Calculated properties

DFT (r2SCAN) run on Ca3Ga2O6 in R-3c finished: volume of the unit cell (hexagonal axes, 66 atoms) = 904.9 Å³, volume per atom = 13.71 Å³